First-principles data

We ran DFT (PBEsol) on a neutral Ca-on-In antisite in Ca5InGa2 in Fmmm (32-atom cell) and found that its density of states within about 0.4 eV of the Fermi level is 0.873 states/eV per atom.